DFT results

We ran r2SCAN on tetragonal ScHfFe$_{2}$ (P4/mmm, no. 123) and found that its unit cell volume (4 atoms) is 65.28 Å³ and its volume per atom is 16.32 Å³.
We ran r2SCAN on LaTmO3 (Pnma) and found that its unit cell volume is 294.0 Å³ and its number of atoms in the cell is 20.
We ran r2SCAN on Re3MnIr4 (Pmma) and found that its cell volume V (Z = 2) is 226.6 Å³.
When Sr2Pd4CuGa3 (P-4m2) is calculated with r2SCAN, the volume of the unit cell is 195.5 Å³, the number of formula units Z is 1 and the volume per atom is 19.55 Å³.
We ran HISS on orthorhombic Sc$_{2}$Ni$_{3}$Rh$_{3}$B$_{4}$ (Cmmm, no. 65) and found that its cell volume V (24 atoms) is 271.9 Å³.
We ran r2SCAN on monoclinic Ca$_{2}$IrRhO$_{6}$ (C2/m, no. 12) and found that its unit cell volume (Z = 2) is 225.3 Å³.
When Ag (silver) is calculated with PBE, the unit cell volume (4 atoms) is 71.12 Å³ and the volume per atom is 17.78 Å³.
When triclinic MgCdHg$_{3}$O$_{5}$ (P1, no. 1) is calculated with PBEsol, the cell volume is 156.4 Å³ and the number of formula units Z is 1.
When cubic Ba$_{4}$Ag$_{3}$Ge$_{20}$ (Pm$\bar{3}$n, no. 223) is calculated with rVV10, the volume of the conventional unit cell (54 atoms) is 1366 Å³ and the volume per atom is 25.29 Å³.
When rhombohedral PrCrO$_{3}$ (praseodymium chromite) (R$\bar{3}$c, no. 167) is calculated with PET-OMat-S (machine-learned potential), the unit-cell volume (hexagonal axes, Z = 6) is 361.7 Å³.
We ran r2SCAN on Zr6Co5Bi6 (P-4m2) and found that its unit-cell volume (17 atoms) is 351.2 Å³.
When Mg4CdZnN4 (P4/mmm) is calculated with r2SCAN, the volume of the conventional unit cell is 165.9 Å³, the number of formula units Z is 1 and the volume per atom is 16.59 Å³.
We ran PBEsol on NaBiSeTe (R3m) and found that its volume of the unit cell (hexagonal axes, Z = 3) is 349.7 Å³.
When ZnSe (zinc selenide) is calculated with MACE-MPA-0 (machine-learned potential), the volume of the conventional unit cell is 189.9 Å³ and the number of atoms in the cell is 8.
When orthorhombic Ba$_{2}$Ni$_{3}$P$_{3}$ (Immm, no. 71) is calculated with r2SCAN, the cell volume is 668.1 Å³ and the number of atoms in the cell is 32.
When tetragonal AuAgIn$_{4}$ (P4/mmm, no. 123) is calculated with r2SCAN, the unit cell volume (Z = 1) is 143.0 Å³.
We ran PBEsol on monoclinic Mg$_{4}$Ce$_{2}$PtCu (Pm, no. 6) and found that its unit-cell volume (Z = 1) is 173.4 Å³.
When orthorhombic Ca$_{3}$Pd (Pnma, no. 62) is calculated with r2SCAN, the unit cell volume (Z = 4) is 503.9 Å³.
When trigonal Pt$_{2}$AgCuAl$_{6}$ (P3m1, no. 156) is calculated with PBEsol, the unit cell volume (Z = 1) is 159.6 Å³ and the volume per atom is 15.96 Å³.
When ScNbFeAl3 (R3m) is calculated with r2SCAN, the unit-cell volume (hexagonal axes, 18 atoms) is 290.3 Å³ and the volume per atom is 16.13 Å³.
When wadsleyite-type cobalt orthosilicate is calculated with r²SCAN+U, the unit cell volume is 553.8 Å³, the number of formula units Z is 8 and the volume per atom is 9.890 Å³.
We ran r²SCAN+rVV10 on Rb2PrTe2Br (P-3m1) and found that its unit-cell volume is 237.7 Å³ and its number of formula units Z is 1.
When BaRhCoSb2 (I-4m2) is calculated with HSE06, the volume of the unit cell (Z = 2) is 240.4 Å³ and the volume per atom is 24.04 Å³.
When LuTl2InCl6 (R3) is calculated with HSE06, the cell volume V (hexagonal axes, 30 atoms) is 1038 Å³.